Simulation summary

With DFT-r2SCAN, we obtain for Sc4Zr2Si3B3Se3 in P-62m, No. 189 a cell volume (Z = 1) of 236.2 Å³.